Computed values

formula & space group & functional & result \\
\hline
GeSnBr$_2$I$_2$ & No. 160 & rev-vdW-DF2 & unit-cell volume (hexagonal axes) 625.5 Å³; number of formula units Z 3 \\
Cs$_3$Sb$_2$Br$_9$ & No. 164 & revPBE & conventional cell volume 641.6 Å³; number of formula units Z 1 \\
TlHf2N3 & P-3m1 & r2SCAN & volume of the unit cell (Z = 1) 86.28 Å³ \\
stannite-type Ag$_2$ZnSnS$_4$ & - & r2SCAN & unit cell volume (16 atoms) 366.7 Å³ \\
Ca$_3$ZnN$_2$O & No. 123 & PBEsol & cell volume (7 atoms) 105.3 Å³; volume per atom 15.05 Å³ \\
Ca$_2$PtO$_4$ & No. 74 & r2SCAN & volume of the unit cell (28 atoms) 394.0 Å³ \\
TiCr$_2$Ir$_3$ & No. 63 & r2SCAN & unit cell volume (24 atoms) 337.4 Å³ \\
YAu2Sn & I4/mmm & vdW-DF2 & unit cell volume 190.2 Å³; number of formula units Z 2 \\
RhNiAl$_2$ & No. 123 & PET-OMat-S (machine-learned potential) & unit cell volume (Z = 1) 51.60 Å³; volume per atom 12.90 Å³ \\
ordered Sc$_{0.5}$In$_{0.5}$N & No. 59 & PET-OMat-S (machine-learned potential) & conventional cell volume 98.23 Å³; number of atoms in the cell 8 \\
Sn$_3$Si$_5$ & No. 160 & r2SCAN & unit-cell volume (hexagonal axes) 608.1 Å³; number of formula units Z 3 \\
Nb3Au & Pm-3n & HSE06 & cell volume V (Z = 2) 141.2 Å³ \\
cubic double perovskite Sr$_2$AlNbO$_6$ & - & HSE06 & volume of the unit cell (40 atoms) 469.6 Å³ \\
Hf$_2$TiTe$_6$ & No. 164 & r2SCAN+rVV10+SOC & cell volume (9 atoms) 265.5 Å³ \\
Mg$_2$Hg$_2$Te$_3$I$_2$ & No. 119 & r2SCAN+rVV10 & unit-cell volume (Z = 2) 655.2 Å³ \\
CdCN$_2$ & No. 194 & r2SCAN & cell volume V 105.8 Å³; number of atoms in the cell 8 \\